1. F5V2 (C2/c): r2SCAN+U (remark: the magnetic order is undecided) largest atomic magnetic moment 1.90 μB, magnetisation μ_0M 0.69 T, spin polarization ratio at the Fermi energy (absolute value) 100 %, ferromagnetic stabilization energy relative to the lowest competing magnetic order 2.9 meV per magnetic atom
2. Cr2O12Si5 (C222): r2SCAN+U largest atomic magnetic moment 3.01 μB, magnetisation μ_0M 0.00 T, ferromagnetic stabilization energy relative to the lowest competing magnetic order -49 meV per magnetic atom